DFT results

According to PET-MAD-S 1.6 (machine-learned potential), cubic YPo [Fm$\bar{3}$m, No. 225] has a ΔH$_f$ of -1.1 eV per atom. At the r²SCAN+rVV10 with HSE06 band edges level, Zr on Tm's site in TmOI [P4/nmm] (in the growth that favours it most) shows a formation energy E$_f$ of the defect with charge +1 for a Fermi level at the top of the valence band of -2.44 eV and a formation energy E$_f$ of the defect with charge 0 for a Fermi level at the top of the valence band of 0.50 eV. At the r2SCAN meta-GGA level, orthorhombic intermetallic Ni$_4$Cu [Immm, No. 71] shows a saturation magnetization of 0.58 T and a spin polarization at E$_F$ of -69 %. According to r²SCAN with HSE06 band edges, a C$_{\mathrm{N}}$ center in monoclinic ordered Ga$_{0.25}$Al$_{0.75}$N [Cm, No. 8] (2a position with (x, y, z) = (0.44, 0, 0.76)) has a (0/-) CTL above the VBM of 1.67 eV and a (0/-) CTL below the CBM of 3.22 eV. According to HSE06 hybrid DFT, orthorhombic Al$_2$Te$_2$Se [Imm2, No. 44] has a calculated minimum direct band gap of 2.71 eV and a calculated energy gap including spin-orbit interaction of 2.59 eV. According to r²SCAN with the gap of HSE06, with independent particles, orthorhombic Rb$_2$NiAuO$_4$ (rubidium nickel gold oxide) [Amm2, No. 38] has a k$_{film}$(248 nm) of 0.22 and a film RI at 248 nm of 2.11. According to HSE06 hybrid DFT, the Al$_{\mathrm{Sn}}$–Zn$_{\mathrm{Sn}}$ center in rutile stannic oxide [P4$_2$/mnm, No. 136] (remark: the host may rearrange around Al_Sn–Zn_Sn(-1)) has a (-/2-) CTL above the VBM of 1.71 eV and a (-/2-) CTL below the CBM of 1.13 eV. According to r2SCAN meta-GGA, tetragonal CaLaPd$_5$Si$_2$ (calcium lanthanum palladium silicide) [P4/mmm, No. 123] has an average Bader volume of Ca of 13.0 Å3, an average Bader volume of La of 18.5 Å3, an average Bader volume of Pd of 19.8 Å3 and an average Bader volume of Si of 15.6 Å3. At the r²SCAN with HSE06's shift level, amorphous As$_{0.15}$Te$_{0.24}$Se$_{0.61}$ shows a n (λ = 1550 nm) of 3.304. According to r²SCAN with HSE06 band edges, Zr vacancy in La2Zr2O7 [Fd-3m] (in the growth that favours it most) has a formation energy E$_f$ of the defect with charge +2 for a Fermi level at the top of the valence band of 3.33 eV, a formation energy E$_f$ of the defect with charge +1 for a Fermi level at the top of the valence band of 4.51 eV, a formation energy E$_f$ of the defect with charge 0 for a Fermi level at the top of the valence band of 6.39 eV, a formation energy E$_f$ of the defect with charge -1 for a Fermi level at the top of the valence band of 8.10 eV and a formation energy E$_f$ of the defect with charge -4 for a Fermi level at the top of the valence band of 14.04 eV. At the DFT (PBEsol) level, tetragonal intermetallic Mn$_2$Fe$_5$Zn [I4/mmm, No. 139] (remark: doubtful) shows a magnetization M of 0.8 μ_B/atom. At the r2SCAN meta-GGA level, tetragonal ScHfTi$_2$Sb$_2$ (scandium hafnium titanium antimonide) [I4mm, No. 107] shows an elastic shear modulus of 52.7 GPa, a Young's modulus E of 136 GPa, a Poisson coefficient of 0.29, a theoretical density of 7.56 g/cm3, a bulk modulus B of 107 GPa and a universal anisotropy index (5G_V/G$_R$ + K$_V$/K$_R$ − 6) of 1.1. According to r²SCAN+U+rVV10, orthorhombic FeBrCl [Cmc2$_1$, No. 36] has an out-of-plane distance between a layer's outermost nuclei of 2.88 angstrom, a layer strain upon isolation from the bulk of 0.0 %, a basal spacing of the crystal of 6.02 angstrom and a closest atomic contact between neighboring layers of 3.80 angstrom. At the r²SCAN+U level, monoclinic LaMgNiFeO$_6$ [Pc, No. 7] shows a bulk modulus B$_0$ of 171 GPa. According to DFT-LDA, trigonal ordered Cd$_{0.5}$Zn$_{0.5}$S$_{0.75}$Se$_{0.25}$ [P3m1, No. 156] has a calculated largest energy gap near the Fermi level of 0.928 eV and a calculated energy gap between occupied and unoccupied states of 0.928 eV. At the DFT (PBEsol) level, monoclinic SbGaO$_3$ [Cm, No. 8] (remark: without LO-TO splitting) shows an ω$_{max}$(Γ) of 662 cm^-1.